r²SCAN gives Ti4CoIr in P4/mmm, tetragonal a states at Fermi level with spin-orbit coupling of 0.56 per eV per atom and a cohesive energy with spin-orbit coupling of 5.44 eV/atom.
r²SCAN predicts that BaMgAg2Au4 in R-3m, rhombohedral has a states at Fermi level with spin-orbit coupling of 0.45 per eV per atom.
r²SCAN gives Ta2Ru in I4/mmm, tetragonal a states at Fermi level with spin-orbit coupling of 0.71 per eV per atom and a cohesive energy with spin-orbit coupling of 7.39 eV/atom.
r²SCAN predicts that MgHfNiRh in F-43m, cubic has a states at Fermi level with spin-orbit coupling of 0.62 per eV per atom and a cohesive energy with spin-orbit coupling of 4.97 eV/atom.
r²SCAN gives Ca2Au2Sn in P4/mbm a states at Fermi level with spin-orbit coupling of 0.37 per eV per atom.
r²SCAN predicts that WCr2 in Fd-3m has a states at Fermi level with spin-orbit coupling of 1.27 per eV per atom and a cohesive energy with spin-orbit coupling of 4.59 eV/atom.
r²SCAN predicts that Mg4Ir2GaSi in P-6m2 has a states at Fermi level with spin-orbit coupling of 0.46 per eV per atom.
r²SCAN predicts that FePd3Pt2 in Cmmm, orthorhombic has a states at Fermi level with spin-orbit coupling of 0.72 per eV per atom.
r²SCAN predicts that Mg3Ir3Ga2B in P-62m has a states at Fermi level with spin-orbit coupling of 0.32 per eV per atom.
r²SCAN gives SrAu3Be in P4/nmm, tetragonal a states at Fermi level with spin-orbit coupling of 0.32 per eV per atom.
r²SCAN predicts that La4Sb3O4 in Amm2 has a states at Fermi level with spin-orbit coupling of 0.13 per eV per atom.
r²SCAN gives Ca4RhAu in C2/c, monoclinic a states at Fermi level with spin-orbit coupling of 0.51 per eV per atom.